Simulation summary

PBE run on CrMoN2 (P3m1, no. 156) (remark: doubtful) finished: unit cell volume (Z = 2) = 73.22 Å³, volume per atom = 9.153 Å³
r2SCAN+rVV10 run on β-trizinc diphosphate finished: volume of the unit cell = 581.4 Å³, number of atoms in the cell = 52
PBEsol run on MgY3O (Pm-3m, no. 221) finished: unit cell volume = 109.1 Å³, number of formula units Z = 1
HSE06 run on zincblende scandium(III) nitride finished: unit-cell volume (8 atoms) = 115.1 Å³